We ran r²SCAN on the tetragonal CuMg₂InSe₄(110) surface (I-42m) and found that its surface energy per unit area is 0.47 J/m2.
We ran r²SCAN on the hexagonal Mg₂TaAlB₈(0001) surface (P6/mmm) and found that its surface energy per unit area is 1.79 J/m2.
We ran r²SCAN+U on the orthorhombic Ni₄Nb₂O₉(001) surface (Pbcn) (terminated by half a layer of Ni over O, O, O, Nb, Ni, 3 O, Ni, Nb, O, O, O and 2 Ni) and found that its surface energy per unit area is 1.45 J/m2.
When the monoclinic Bi₃O₅(11-1) surface (C2/m) is calculated with r²SCAN+rVV10, the surface energy per unit area is 0.51 J/m2.